DFT results

Within r²SCAN+SOC, Cd2P3Cl (space group C2/c) is found to have a undoped conductivity over relaxation time (best conducting, 900 K) of 0.00095 ×10¹⁸ per Ω m s, a undoped conductivity over relaxation time (second, 900 K) of 0.00078 ×10¹⁸ per Ω m s and a undoped conductivity over relaxation time (third, 900 K) of 0.00052 ×10¹⁸ per Ω m s.

Within r²SCAN+SOC, zirconium titanium nickel antimonide (Zr2TiNi4Sb4) (space group No. 121) (remark: The undoped crystal's own electrons and holes change the coefficient by 10 μV/K or more up to 10¹⁸ per cm³ at 600 K and up to 10¹⁹ at 900 K, and the second set's often at heavier doping and lower temperature too. Those values, of which some even have their sign reversed, hang on the gap, and on giving electrons and holes the same relaxation time. HSE06 gives these bands a gap of 0.69 eV) is found to have a undoped conductivity over relaxation time (300 K) of 2.2e-05 ×10¹⁸ per Ω m s, a undoped conductivity over relaxation time (600 K) of 0.025 ×10¹⁸ per Ω m s and a undoped conductivity over relaxation time (900 K) of 0.35 ×10¹⁸ per Ω m s.

Within HSE06+SOC, t-Se is found to have a undoped conductivity over relaxation time (a, 900 K) of 0.00074 ×10¹⁸ per Ω m s and a undoped conductivity over relaxation time (c, 900 K) of 0.0018 ×10¹⁸ per Ω m s.

Within r²SCAN+SOC, lutetium gold silicide (LuAuSi) (space group No. 187) (remark: The undoped crystal's own electrons and holes change the coefficient by 10 μV/K or more up to 10²⁰ per cm³ at 300 K, up to 10²⁰ at 600 K and up to 10²¹ at 900 K, and the second set's often at heavier doping and lower temperature too. Those values, of which some even have their sign reversed, hang on the overlap, and on giving electrons and holes the same relaxation time. r2SCAN can close a real gap. HSE06 gives these bands no gap) is found to have a undoped conductivity over relaxation time (a, 300 K) of 98 ×10¹⁸ per Ω m s, a undoped conductivity over relaxation time (a, 600 K) of 100 ×10¹⁸ per Ω m s, a undoped conductivity over relaxation time (a, 900 K) of 100 ×10¹⁸ per Ω m s, a undoped conductivity over relaxation time (c, 300 K) of 58 ×10¹⁸ per Ω m s, a undoped conductivity over relaxation time (c, 600 K) of 59 ×10¹⁸ per Ω m s and a undoped conductivity over relaxation time (c, 900 K) of 61 ×10¹⁸ per Ω m s.

gold hafnium telluride (Au2HfTe3) (space group No. 12) was studied in r²SCAN+SOC (remark: The undoped crystal's own electrons and holes change the coefficient by 10 μV/K or more up to 10¹⁹ per cm³ at 600 K and up to 10²⁰ at 900 K, and the second set's often at heavier doping and lower temperature too. Those values, of which some even have their sign reversed, hang on the gap, and on giving electrons and holes the same relaxation time. r2SCAN usually makes a gap too narrow. HSE06 gives these bands a gap of 0.71 eV), where its undoped conductivity over relaxation time (third, 300 K) equals 0.00055 ×10¹⁸ per Ω m s, its undoped conductivity over relaxation time (third, 600 K) equals 0.10 ×10¹⁸ per Ω m s and its undoped conductivity over relaxation time (third, 900 K) equals 0.72 ×10¹⁸ per Ω m s.

AgAlSiTe4 (space group I-4) was studied in r²SCAN+SOC, where its undoped conductivity over relaxation time (a, 600 K) equals 3.3e-05 ×10¹⁸ per Ω m s, its undoped conductivity over relaxation time (a, 900 K) equals 0.0030 ×10¹⁸ per Ω m s, its undoped conductivity over relaxation time (c, 600 K) equals 4.3e-05 ×10¹⁸ per Ω m s and its undoped conductivity over relaxation time (c, 900 K) equals 0.0042 ×10¹⁸ per Ω m s.

Within r²SCAN+SOC, wurtzite-stannite Cu2CdGeS4 (space group No. 31) (remark: The undoped crystal's own electrons and holes change the coefficient by 10 μV/K or more up to 10¹⁹ per cm³ at 900 K, and the second set's often at heavier doping and lower temperature too. Those values hang on the gap, and on giving electrons and holes the same relaxation time. r2SCAN usually makes a gap too narrow. HSE06 gives these bands a gap of 1.67 eV) is found to have a undoped conductivity over relaxation time (600 K) of 0.0019 ×10¹⁸ per Ω m s and a undoped conductivity over relaxation time (900 K) of 0.049 ×10¹⁸ per Ω m s.

sodium tantalum nitride (NaTa3N5) (space group No. 63) was studied in HSE06+SOC, where its undoped conductivity over relaxation time (a, 300 K) equals 160 ×10¹⁸ per Ω m s, its undoped conductivity over relaxation time (a, 600 K) equals 150 ×10¹⁸ per Ω m s, its undoped conductivity over relaxation time (a, 900 K) equals 150 ×10¹⁸ per Ω m s, its undoped conductivity over relaxation time (b, 300 K) equals 140 ×10¹⁸ per Ω m s, its undoped conductivity over relaxation time (b, 600 K) equals 140 ×10¹⁸ per Ω m s and its undoped conductivity over relaxation time (b, 900 K) equals 130 ×10¹⁸ per Ω m s.

CuAu-ordered InAlAs2 (space group No. 115) was studied in HSE06+SOC, where its undoped conductivity over relaxation time (a, 900 K) equals 0.00056 ×10¹⁸ per Ω m s and its undoped conductivity over relaxation time (c, 900 K) equals 0.00032 ×10¹⁸ per Ω m s.

Hg2Cd2ZnSe5 (space group I-4m2) was studied in HSE06+SOC, where its undoped conductivity over relaxation time (a, 600 K) equals 0.0046 ×10¹⁸ per Ω m s, its undoped conductivity over relaxation time (a, 900 K) equals 0.078 ×10¹⁸ per Ω m s, its undoped conductivity over relaxation time (c, 600 K) equals 0.0039 ×10¹⁸ per Ω m s and its undoped conductivity over relaxation time (c, 900 K) equals 0.064 ×10¹⁸ per Ω m s.

copper aluminum tin selenide (CuAlSnSe4) (space group No. 82) was studied in r²SCAN+SOC (remark: The undoped crystal's own electrons and holes change the coefficient by 10 μV/K or more up to 10¹⁸ per cm³ at 900 K, and the second set's often at heavier doping and lower temperature too. Those values hang on the gap, and on giving electrons and holes the same relaxation time. r2SCAN usually makes a gap too narrow. HSE06 gives these bands a gap of 1.52 eV), where its undoped conductivity over relaxation time (a, 600 K) equals 0.00092 ×10¹⁸ per Ω m s, its undoped conductivity over relaxation time (a, 900 K) equals 0.035 ×10¹⁸ per Ω m s, its undoped conductivity over relaxation time (c, 600 K) equals 0.00062 ×10¹⁸ per Ω m s and its undoped conductivity over relaxation time (c, 900 K) equals 0.021 ×10¹⁸ per Ω m s.

strontium vanadium nitride (Sr2VN3) (space group No. 15) was studied in r²SCAN+SOC, where its undoped conductivity over relaxation time (best conducting, 900 K) equals 0.00018 ×10¹⁸ per Ω m s, its undoped conductivity over relaxation time (second, 900 K) equals 4.9e-05 ×10¹⁸ per Ω m s and its undoped conductivity over relaxation time (third, 900 K) equals 2.2e-05 ×10¹⁸ per Ω m s.